Simulation summary

r²SCAN gives CaAlAsO in P6<sub>3</sub>mc (at 600 K) a frequency ω at which the normalized cumulative κ<sub>L</sub> reaches 50% of 80 cm⁻¹ and a frequency ω at which the normalized cumulative κ<sub>L</sub> reaches 90% of 169 cm⁻¹. r2SCAN+rVV10 predicts that CdInSbTe in R3m (at 600 K) has a frequency ω at which the normalized cumulative κ<sub>L</sub> reaches 50% of 27 cm⁻¹ and a frequency ω at which the normalized cumulative κ<sub>L</sub> reaches 90% of 64 cm⁻¹. r2SCAN+rVV10 predicts that BaLaCuS3 in Pnma (at 600 K) has a frequency ω at which the normalized cumulative κ<sub>L</sub> reaches 50% of 44 cm⁻¹ and a frequency ω at which the normalized cumulative κ<sub>L</sub> reaches 90% of 111 cm⁻¹. r²SCAN predicts that La<sub>4</sub>VOSe<sub>6</sub> in P6<sub>3</sub>mc (at 600 K) has a frequency ω at which the normalized cumulative κ<sub>L</sub> reaches 50% of 45 cm⁻¹ and a frequency ω at which the normalized cumulative κ<sub>L</sub> reaches 90% of 138 cm⁻¹. r²SCAN gives Ba<sub>3</sub>Si<sub>2</sub>B<sub>6</sub>O<sub>16</sub> in P-1 (at 300 K) a frequency ω at which the normalized cumulative κ<sub>L</sub> reaches 50% of 63 cm⁻¹ and a frequency ω at which the normalized cumulative κ<sub>L</sub> reaches 90% of 308 cm⁻¹. r2SCAN+rVV10 gives BaSrGaGeN in P2<sub>1</sub>/m (at 300 K) a frequency ω at which the normalized cumulative κ<sub>L</sub> reaches 50% of 44 cm⁻¹ and a frequency ω at which the normalized cumulative κ<sub>L</sub> reaches 90% of 97 cm⁻¹. r²SCAN predicts that YAl<sub>7</sub>N<sub>8</sub> in Cm (at 600 K) has a frequency ω at which the normalized cumulative κ<sub>L</sub> reaches 50% of 112 cm⁻¹ and a frequency ω at which the normalized cumulative κ<sub>L</sub> reaches 90% of 414 cm⁻¹. r2SCAN+U gives MgFe2PdO6 in R3 (at 300 K) a frequency ω at which the normalized cumulative κ<sub>L</sub> reaches 50% of 80 cm⁻¹ and a frequency ω at which the normalized cumulative κ<sub>L</sub> reaches 90% of 165 cm⁻¹. r2SCAN+U predicts that GaMoO<sub>3</sub> in C2/c (at 300 K) has a frequency ω at which the normalized cumulative κ<sub>L</sub> reaches 50% of 58 cm⁻¹ and a frequency ω at which the normalized cumulative κ<sub>L</sub> reaches 90% of 159 cm⁻¹. r2SCAN+U predicts that MnGaTaO6 in P42nm (at 300 K) has a frequency ω at which the normalized cumulative κ<sub>L</sub> reaches 50% of 65 cm⁻¹ and a frequency ω at which the normalized cumulative κ<sub>L</sub> reaches 90% of 211 cm⁻¹. r²SCAN predicts that FeAs<sub>4</sub> in C2/m (at 600 K) has a frequency ω at which the normalized cumulative κ<sub>L</sub> reaches 50% of 88 cm⁻¹ and a frequency ω at which the normalized cumulative κ<sub>L</sub> reaches 90% of 183 cm⁻¹. r2SCAN+rVV10 predicts that Cs3TaSe4 in Pnma (at 300 K) has a frequency ω at which the normalized cumulative κ<sub>L</sub> reaches 50% of 20 cm⁻¹ and a frequency ω at which the normalized cumulative κ<sub>L</sub> reaches 90% of 64 cm⁻¹. r²SCAN predicts that Zr2FeNiSb2 in I-42d (at 300 K) has a frequency ω at which the normalized cumulative κ<sub>L</sub> reaches 50% of 93 cm⁻¹ and a frequency ω at which the normalized cumulative κ<sub>L</sub> reaches 90% of 167 cm⁻¹. r2SCAN+rVV10 predicts that MgGa<sub>2</sub>S<sub>4</sub> in R-3m (at 600 K) has a frequency ω at which the normalized cumulative κ<sub>L</sub> reaches 50% of 77 cm⁻¹ and a frequency ω at which the normalized cumulative κ<sub>L</sub> reaches 90% of 133 cm⁻¹. r²SCAN gives scheelite LiLuF<sub>4</sub> (at 600 K) a frequency ω at which the normalized cumulative κ<sub>L</sub> reaches 50% of 46 cm⁻¹ and a frequency ω at which the normalized cumulative κ<sub>L</sub> reaches 90% of 235 cm⁻¹. r²SCAN predicts that La<sub>3</sub>CuGeS<sub>7</sub> in P6<sub>3</sub> (at 600 K) has a frequency ω at which the normalized cumulative κ<sub>L</sub> reaches 50% of 37 cm⁻¹ and a frequency ω at which the normalized cumulative κ<sub>L</sub> reaches 90% of 74 cm⁻¹. r2SCAN+U predicts that Zn2MnO4 in P4322 (at 300 K) has a frequency ω at which the normalized cumulative κ<sub>L</sub> reaches 50% of 57 cm⁻¹ and a frequency ω at which the normalized cumulative κ<sub>L</sub> reaches 90% of 94 cm⁻¹. r2SCAN+rVV10 predicts that CdSnSbP in I2<sub>1</sub>2<sub>1</sub>2<sub>1</sub> (at 300 K) has a frequency ω at which the normalized cumulative κ<sub>L</sub> reaches 50% of 26 cm⁻¹ and a frequency ω at which the normalized cumulative κ<sub>L</sub> reaches 90% of 70 cm⁻¹. r2SCAN+U gives BiMnSbO<sub>6</sub> in P-31c (at 600 K) a frequency ω at which the normalized cumulative κ<sub>L</sub> reaches 50% of 68 cm⁻¹ and a frequency ω at which the normalized cumulative κ<sub>L</sub> reaches 90% of 321 cm⁻¹. r²SCAN gives BiZrTaO<sub>6</sub> in P-31c (at 300 K) a frequency ω at which the normalized cumulative κ<sub>L</sub> reaches 50% of 131 cm⁻¹ and a frequency ω at which the normalized cumulative κ<sub>L</sub> reaches 90% of 413 cm⁻¹. r2SCAN+rVV10 predicts that In<sub>3</sub>AsTe<sub>3</sub> in Cm (at 600 K) has a frequency ω at which the normalized cumulative κ<sub>L</sub> reaches 50% of 33 cm⁻¹ and a frequency ω at which the normalized cumulative κ<sub>L</sub> reaches 90% of 60 cm⁻¹. r²SCAN predicts that LaTmO<sub>3</sub> in Pnma (at 300 K) has a frequency ω at which the normalized cumulative κ<sub>L</sub> reaches 50% of 48 cm⁻¹ and a frequency ω at which the normalized cumulative κ<sub>L</sub> reaches 90% of 221 cm⁻¹. r²SCAN predicts that NdHO in P4/nmm (at 600 K) has a frequency ω at which the normalized cumulative κ<sub>L</sub> reaches 50% of 59 cm⁻¹ and a frequency ω at which the normalized cumulative κ<sub>L</sub> reaches 90% of 136 cm⁻¹. r2SCAN+U gives BaCo<sub>2</sub>(PO<sub>4</sub>)<sub>2</sub> in R-3 (at 600 K) a frequency ω at which the normalized cumulative κ<sub>L</sub> reaches 50% of 68 cm⁻¹ and a frequency ω at which the normalized cumulative κ<sub>L</sub> reaches 90% of 295 cm⁻¹. r²SCAN predicts that Ba(AsF<sub>6</sub>)F in P-1 (at 300 K) has a frequency ω at which the normalized cumulative κ<sub>L</sub> reaches 50% of 48 cm⁻¹ and a frequency ω at which the normalized cumulative κ<sub>L</sub> reaches 90% of 377 cm⁻¹. r²SCAN gives ordered Hf<sub>0.875</sub>Ti<sub>0.125</sub>O<sub>2</sub> in P1 (at 600 K) a frequency ω at which the normalized cumulative κ<sub>L</sub> reaches 50% of 59 cm⁻¹ and a frequency ω at which the normalized cumulative κ<sub>L</sub> reaches 90% of 242 cm⁻¹. r²SCAN predicts that GdWO<sub>4</sub>Br in P-1 (at 300 K) has a frequency ω at which the normalized cumulative κ<sub>L</sub> reaches 90% of 271 cm⁻¹. r²SCAN gives MgSi<sub>2</sub>B<sub>12</sub> in Pnma (at 300 K) a frequency ω at which the normalized cumulative κ<sub>L</sub> reaches 50% of 123 cm⁻¹ and a frequency ω at which the normalized cumulative κ<sub>L</sub> reaches 90% of 291 cm⁻¹. r²SCAN gives iridarsenite (IrAs<sub>2</sub>) (at 300 K) a frequency ω at which the normalized cumulative κ<sub>L</sub> reaches 50% of 71 cm⁻¹ and a frequency ω at which the normalized cumulative κ<sub>L</sub> reaches 90% of 142 cm⁻¹. r²SCAN gives 3C-SiC (at 600 K) a frequency ω at which the normalized cumulative κ<sub>L</sub> reaches 50% of 221 cm⁻¹ and a frequency ω at which the normalized cumulative κ<sub>L</sub> reaches 90% of 397 cm⁻¹. r2SCAN+rVV10 gives Sc2Se3 in R-3m (at 300 K) a frequency ω at which the normalized cumulative κ<sub>L</sub> reaches 50% of 59 cm⁻¹ and a frequency ω at which the normalized cumulative κ<sub>L</sub> reaches 90% of 109 cm⁻¹. r2SCAN+rVV10 gives BiScS<sub>2</sub> in P1 (at 300 K) a frequency ω at which the normalized cumulative κ<sub>L</sub> reaches 50% of 92 cm⁻¹ and a frequency ω at which the normalized cumulative κ<sub>L</sub> reaches 90% of 180 cm⁻¹.